When orthorhombic Li5NCl2 in #71 is calculated with PET-OMAD-S (machine-learned potential), the volume of the unit cell is 240.7 Å³, the number of formula units Z is 2 and the volume per atom is 15.04 Å³.

We ran r2SCAN meta-GGA on hexagonal Mn3Fe3Sb2P in #174 and found that its volume of the unit cell is 131.8 Å³ and its number of formula units Z is 1.

When orthorhombic Pd4AlSi in #62 is calculated with r2SCAN meta-GGA, the volume of the unit cell (Z = 4) is 349.7 Å³.

When platinum (Pt) is calculated with EAM (force field), the volume of the unit cell is 62.84 Å³ and the number of atoms in the cell is 4.

When monoclinic AuSbTe in #15 is calculated with r2SCAN+rVV10, the volume of the unit cell (24 atoms) is 654.5 Å³ and the volume per atom is 27.27 Å³.

We ran PET-OMAD-S+D3(BJ) (machine-learned potential) on alpha-sodium disulfide in #189 and found that its volume of the unit cell is 249.9 Å³ and its number of atoms in the cell is 12.

When trigonal Ti6Sn2O in #164 is calculated with DFT (PBEsol), the volume of the unit cell (Z = 1) is 140.8 Å³.

We ran DFT-LDA on tetragonal Hf2Ge in #140 and found that its volume of the unit cell is 219.8 Å³ and its number of atoms in the cell is 12.

When Ba4P2O in Cmce is calculated with SG4, the volume of the unit cell is 853.9 Å³, the number of formula units Z is 4 and the volume per atom is 30.50 Å³.

When orthorhombic Zr2NbO6 in #71 is calculated with DFT (PBEsol), the volume of the unit cell (18 atoms) is 190.7 Å³.

We ran r2SCAN meta-GGA on monoclinic KNaLiAs in #11 and found that its volume of the unit cell is 205.6 Å³, its number of formula units Z is 2 and its volume per atom is 25.70 Å³.

We ran r2SCAN+U on monoclinic Cu2VO5 in #14 and found that its volume of the unit cell (32 atoms) is 409.0 Å³ and its volume per atom is 12.78 Å³.

We ran r2SCAN meta-GGA on Gd3AsO3 in C2/m and found that its volume of the unit cell is 511.3 Å³ and its number of atoms in the cell is 28.

We ran r2SCAN meta-GGA on rock-salt gallium nitride in #225 and found that its volume of the unit cell (8 atoms) is 75.40 Å³ and its volume per atom is 9.425 Å³.

When cubic manganese (Mn) in #217 is calculated with r2SCAN meta-GGA, the volume of the unit cell is 829.4 Å³, the number of atoms in the cell is 58 and the volume per atom is 14.30 Å³.

We ran r2SCAN+rVV10 on hexagonal LuRh3B2 in #191 and found that its volume of the unit cell is 76.56 Å³, its number of formula units Z is 1 and its volume per atom is 12.76 Å³.